First-principles data

Mg5SSe4 (R3m) by HSE06 => average volume per atom 26 Å³ per atom
TaVIr2 (P4/mmm) by r2SCAN => CIELAB lightness L* 77, CIELAB a* -1, yellowness (b*) -5, C* (CIELAB color) 5
Ag2IrLa4Pt (P2/m) by r2SCAN => unscreened Drude plasma energy 3.39 eV, smallest eigenvalue of the unscreened plasma frequency tensor 3.21 eV, energy of the lowest plasmon mode 10.75 eV, LSPR quality factor −ε′/ε″ (λ = 633 nm) 0.96, solar absorptance of an opaque sample 41 %, daylight transmittance of a 10 nm film 46 %
(001)-oriented Ba16HgO24Pt7 surface (Cmmm) by r2SCAN => surface energy γ 0.5 J/m^2
a-Al21.9Mg9.7Si6.9B2O59.4 by r2SCAN+rVV10 (remark: a learned potential made the glass) => Cahill–Pohl κ_min at 300 K 1.3 W/m-K, glass-limit thermal conductivity from Cahill's formula for T ≫ Θ_D 1.7 W/m-K, longitudinal sound velocity v_l 7.40 km s⁻¹, shear sound velocity 4.09 km s⁻¹
Ca5ScZn6 (Cmmm) by r2SCAN => enthalpy of formation -0.2 eV atom⁻¹
SbSe6Sn3 (P21/m) by r2SCAN+rVV10 => stiffness matrix element C44 16.1 GPa, stiffness matrix element C55 18.3 GPa, stiffness matrix element C66 23.6 GPa, stiffness matrix element C15 2.7 GPa, stiffness matrix element C25 4.1 GPa, stiffness matrix element C35 0.1 GPa
BiIn2Zn (R3m) by r2SCAN+rVV10 => n(Zn 3d) per atom summed over filled states 10, zinc 3d band centre (filled states only, Fermi level at zero) -7.71 eV, n(In 5s) per atom summed over filled states 1.4, indium 5s band centre (filled states only, Fermi level at zero) -5.10 eV, n(In 5p) per atom summed over filled states 2.0, n(Bi 6s) per atom summed over filled states 1.7
Ca5ScAu6 (Cmmm) by r2SCAN => width of the hyperbolic frequency range 0.00 eV, average interband contribution to Im(ε) in the 800–2500 nm range 20
Au6SnZn12 (R-3m) by r2SCAN => average volume per atom 17 Å³ per atom
Ca8Pd2Rh (Cm) by r2SCAN => average partial charge on calcium by Bader partitioning 1.09 e, average partial charge on rhodium by Bader partitioning -3.06 e, average partial charge on palladium by Bader partitioning -2.82 e
O4PtRu (Cmmm) by PBEsol+DMFT => computed band gap 0.0 eV
BaCuFS (P4/nmm), S vacancy defect, at the allowed chemical potentials that minimize its formation energy by r2SCAN with HSE06 band edges (remark: further charges may be stable) => midgap formation energy 2.42 eV
MgNi2Si (P63/mmc) by r2SCAN => real part of the dielectric function at 633 nm -7.0, imaginary part of the dielectric function at 633 nm 18
Cl8CrGa2 (C2/m) by r2SCAN+U+rVV10 => computed band gap 1.8 eV
WC-type NNb (P-6m2), uniaxial strain ε = -1% along [11-20] by PBEsol => lowest optical-branch frequency at the BZ center (negative for an imaginary mode) 527.2 1/cm
B4Fe2Mo (Immm), +2% biaxial strain parallel to (001), zero out-of-plane strain by PBEsol => D(E) averaged from about 0.2 eV below to about 0.2 eV above E_F 0.555 states/eV per atom, spin polarisation near the Fermi level -62.83 %, largest local spin magnetic moment μ_spin 0.737 μ_B, E(ε) − E(0) 14.59 meV atom⁻¹, avg. in-plane stress (+ = tension) 13.89 GPa
S6ScTl3Tm2 (C2/m) by r2SCAN => main component V_zz of the EFG tensor at Sc 0.38 ×10²¹ V/m², scandium electric field gradient (EFG) asymmetry parameter 0.57, Sc quadrupolar coupling constant C_Q (absolute value) 2.03 MHz, highest-frequency Sc NQR line 0.420 MHz
ReSc2Si2 (P4/mbm) by r2SCAN => reflectance at 450 nm 53 %, reflectance at 550 nm 46 %, reflectance at 633 nm 48 %, reflectance at 650 nm 48 %
C4TaTi3 (Cmmm), neutral C vacancy defect (next to 2 Ta and 4 Ti), calculated in a cell of 32 atoms by HISS => D(E) averaged from about 0.4 eV below to about 0.4 eV above E_F 0.157 states/eV per atom
KNO3(11-20) [R3m] deposited on MoTe2(0001) [P63/mmc] by r2SCAN+rVV10 => work of interfacial separation 0.214 J/m^2, shortest film–substrate distance 3.29 Å, potential step due to the interface dipole -0.182 eV
(101)-oriented AlCuSTe surface (I212121), outermost layer Cu, subsurface S, from the bulk band edges by HSE06 => valence band maximum below the vacuum level 5.6 eV
Au2Ga (Fm-3m) by r2SCAN => enthalpy of formation -0.1 eV atom⁻¹
(100)-oriented BiKP2S7 surface (P21/c), outermost layer S, subsurface S and BiS by r2SCAN+rVV10 => computed forbidden gap width at the crystal surface 2.32 eV
ScSe2 (C2/m) by r2SCAN => stiffness matrix element C44 32.9 GPa, stiffness matrix element C55 41.8 GPa, stiffness matrix element C66 32.6 GPa, stiffness matrix element C15 -22.6 GPa, stiffness matrix element C25 0.4 GPa, stiffness matrix element C35 -0.7 GPa
ordered GaP0.5Sb0.5 (Cm), cell parameters taken from Ga2AsSb by PET-OMAD-S (machine-learned potential) => lowest optical-branch frequency at the BZ center (negative for an imaginary mode) 51.30 1/cm
AgHI2 (Pccm) by HSE06 => computed E_g^dir 3.62 eV, computed electronic band gap E_g with SOC included 3.32 eV, computed lowest direct energy gap with spin–orbit effects 3.32 eV
AsSc6Te2 (P-62m), spin polarization neglected by r2SCAN => theoretical density 5.08 g/cm³, crystal binding energy relative to isolated atoms 4.51 eV atom⁻¹, Fermi-level density of states 0.579 per eV per atom
IrSn2 (Fm-3m), +0.75% isotropic strain within the (110) plane by HSE12s => computed band gap 0.0 eV; vs observed: unstrained IrSn2 (Fm-3m): band gap = 0 eV (a metal, no gap)
MnO4Se (Cmcm), calculated at 600 K by r2SCAN+U => lattice thermal conductivity κ_L of an individual 100 nm crystallite along the a axis 2.5 W/m-K, b-axis κ_ph within one 100 nm crystallite 1.6 W/m-K, c-axis κ_ph within one 100 nm crystallite 2.0 W/m-K
Sc2FePd (P4/mmm) by r2SCAN => nearest-neighbour Sc–Fe distance 2.77 Å, nearest-neighbour Sc–Pd distance 2.85 Å
CsPdS (C2/m) by r2SCAN+rVV10 => real part of the dielectric function at 633 nm 3.6, imaginary part of the dielectric function at 633 nm 0.47